DFT results

Calculations on HfNiH3 (021) (Cmcm, no. 63) (sites: 1) with RPA, on RPBE's structures yield an adsorption energy of H in the RPA of -0.15 eV.